Calculated properties

Compound & Space group & Method & Result \\
\hline
LiCuC2 (lithium copper carbide) & P4/mmm, no. 123 & DFT-PBEsol & lowest zone-center optical phonon frequency (negative if imaginary) 166.9 cm^-1 \\
PSe2 & C2/m, no. 12 & r²SCAN+rVV10 & hole eff. mass (b direction) 0.12 m_0; hole mass along the a-axis 0.26 m_0; hole effective mass perpendicular to the ab plane 7.9 m_0 \\